Simulation summary

1. Ga7NP6 in R3m: PET-OMat-S (machine-learned potential) energy of formation -0.3 eV/atom
2. Cl8Na3Os in C222, No. 21: r2SCAN+rVV10 energy of formation -1.3 eV/atom
3. Sc2NbCo5Si2 in P4/mbm: DFT-r2SCAN energy of formation -0.4 eV/atom
4. AsIn3O7 in Cmcm, No. 63: r2SCAN+rVV10 energy of formation -1.8 eV/atom
5. CuNi2Pt2 in Immm, No. 71: DFT-r2SCAN energy of formation 0.0 eV/atom
6. Cl16Dy7I8In in P2, No. 3: optB86b-vdW energy of formation -2.0 eV/atom
7. Hg3O(AsO4) in P21/c: DFT-r2SCAN energy of formation -0.8 eV/atom
8. C12H18Al2Cl6S2 in C2/c, No. 15: r2SCAN+rVV10 energy of formation -0.5 eV/atom
9. Co2SiZn in Fm-3m, No. 225: DFT-r2SCAN energy of formation -0.2 eV/atom
10. Ag2O6PtTl2 in C2/m, No. 12: DFT-r2SCAN energy of formation -0.6 eV/atom
11. Be4Bi3Na in R-3m, No. 166: DFT-HSE06 (remark: doubtful: it includes the strain energy of another functional's geometry) energy of formation 0.3 eV/atom
12. Cl4VZn in P2/m, No. 10: r2SCAN+U+rVV10 energy of formation -1.5 eV/atom
13. Sn2Ge4Te5S in Pm: DFT-r2SCAN (remark: doubtful: it includes the strain energy of another functional's geometry) energy of formation -0.1 eV/atom
14. AgCo3Ru2 in P4/mmm, No. 123: DFT-HSE06 (remark: doubtful: it relaxed to a cell whose proportions differ from the given one's by over 8%) energy of formation 0.1 eV/atom
15. Al2O5Zn2 in P2_1, No. 4: DFT-r2SCAN energy of formation -2.5 eV/atom
16. Ti2WP2 in P4/mbm: DFT-r2SCAN energy of formation -0.9 eV/atom
17. W2IrPt in Pmmm: DFT-PBEsol energy of formation -0.3 eV/atom
18. B2 AuMg: PET-MAD-S 1.6 (machine-learned potential) energy of formation -0.6 eV/atom
19. AgCl6IrLi2 in P-3m1, No. 164: PET-OMat-S (machine-learned potential) energy of formation -1.1 eV/atom
20. Na2BaP2 in I4/mmm: SCAN+rVV10 energy of formation -0.8 eV/atom
21. Mg6YZn2 in P4/mmm, No. 123: DFT-r2SCAN energy of formation -0.1 eV/atom
22. ThSn2N in P4/nmm: DFT-r2SCAN energy of formation -1.0 eV/atom
23. Al4Fe2NiPd in P4/mmm, No. 123: r2SCAN+rVV10 energy of formation -0.5 eV/atom
24. ordered SrZr0.75Ti0.25O3 in P-1, No. 2: DFT-r2SCAN energy of formation -3.5 eV/atom